First-principles data

Zr2VCo2Cu [P21/m] by TM (remark: doubtful: it includes the strain energy of another functional's geometry) -> energy relative to the C2/m order -11.59 meV/atom
intermetallic Ca$_2$MgTl$_4$Al$_2$ [#2], P$\bar{1}$-type order, 67% pairs of dissimilar atoms by r²SCAN (remark: doubtful: it includes the strain energy of another functional's geometry) -> energy relative to the C2/m order 19.58 meV/atom